Simulation summary

PdInIrO6 (P-31c) | r²SCAN | Pugh's ratio B/G 2.58 | longitudinal acoustic velocity 5.72 km s⁻¹ | shear-wave speed cs 2.89 km s⁻¹ | mean sound velocity vm 3.24 km s⁻¹ | Debye temperature TD 427 K | minimum lattice thermal conductivity κ_min 1.3 W/(m·K)
ZrGe₂ (#180) | r²SCAN | E_form -0.5 eV per atom
BaAlBr₆ (#225), keeping the CaAlBr₆ lattice | rSCAN | density of states N(E) averaged over approximately EF ± 0.2 eV 1.007 states/eV per atom
C₈H₁₆MnN₈O₆ (#14) | HSE | calculated direct gap Eg^dir 4.09 eV
amorphous Si78Al14B8 oxynitride with 14% N | r²SCAN (remark: a learned potential made the glass) | εs 4.707
K₄GaBr₅ (#79), (001)-plane biaxial strain: +3% | r²SCAN | lowest Γ-point phonon frequency excluding acoustic modes (imaginary reported as negative) 22.02 cm-1 | orientationally averaged electronic relative permittivity εr,∞ 2.772 | n∞ (orientational average) 1.665 | birefringence (ne − no) 0.023
KSn₂I₅ (#140) | r2SCAN+rVV10 | 11 component of the elastic stiffness tensor in Voigt notation 24.4 GPa | 12 component of the elastic stiffness tensor in Voigt notation 12.4 GPa | 13 component of the elastic stiffness tensor in Voigt notation 7.7 GPa | 33 component of the elastic stiffness tensor in Voigt notation 22.9 GPa | 44 component of the elastic stiffness tensor in Voigt notation 8.2 GPa | 66 component of the elastic stiffness tensor in Voigt notation 15.3 GPa
Mn₂Pd₈Te (#71) | r²SCAN | ρλ along the worst axis 25.1 ×10⁻¹⁶ Ω m²